DFT results

Compound, Symmetry, Functional, Pugh's ratio B/G, vl [km s⁻¹], Transverse acoustic velocity [km s⁻¹], Debye sound velocity vD [km s⁻¹], Debye temperature [K], Minimum lattice thermal conductivity [W/mK]
TlIn(CO3)2, C2/c, DFT (r2SCAN), 3.19, 3.83, 1.80, 2.03, 255, 0.74